Computed values

AlIn₅P₃Sb₃ (Amm2, no. 38) was studied in r²SCAN, where its volume of the conventional unit cell (Z = 2) equals 582.5 Å³ and its volume per atom equals 24.27 Å³.

ScZn₂SbO₆ (R3, no. 146) was studied in r2SCAN+rVV10, where its unit cell volume (hexagonal axes) equals 330.0 Å³, its number of atoms in the cell equals 30 and its volume per atom equals 11.00 Å³.

nickel vanadium oxide (NiVO₄) (C2/m, no. 12) was studied in r2SCAN+U, where its unit cell volume equals 266.6 Å³ and its number of formula units Z equals 4.

Ta₂CrIr intermetallic (P4/mmm, no. 123) was studied in optB88-vdW, where its volume of the conventional unit cell (4 atoms) equals 62.14 Å³.

Within r²SCAN, GaInCuAgSe₄ (I4̄, no. 82) is found to have a cell volume V of 395.5 Å³, a number of atoms in the cell of 16 and a volume per atom of 24.72 Å³.

Within r²SCAN, V₉InSn₂ intermetallic (P4/mmm, no. 123) is found to have a unit-cell volume of 187.6 Å³ and a number of atoms in the cell of 12.

Sr (Fm-3m) was studied in MACE-MPA-0 (machine-learned potential), where its cell volume equals 219.2 Å³ and its number of atoms in the cell equals 4.

Within PBEsol, Mg₁₀CdPb intermetallic (P6̄2m, no. 189) is found to have a unit-cell volume of 270.4 Å³, a number of atoms in the cell of 12 and a volume per atom of 22.53 Å³.

Within PBEsol, ordered ZnGe₀.₅Si₀.₅N₂ (I4̄, no. 82) is found to have a unit cell volume (16 atoms) of 172.1 Å³.

Within LDA, silver gallium selenide (AgGaSe₂) (R3̄m, no. 166) is found to have a unit-cell volume (hexagonal axes) of 230.7 Å³ and a number of atoms in the cell of 12.

Within r²SCAN, yttrium hafnium titanium oxide (Y₄HfTi₃O₁₄) (R3̄m, no. 166) is found to have a conventional cell volume (hexagonal axes) of 793.3 Å³ and a number of formula units Z of 3.

In5AlAsP5 (R3) was studied in HSE06, where its volume of the unit cell (hexagonal axes, 36 atoms) equals 904.3 Å³ and its volume per atom equals 25.12 Å³.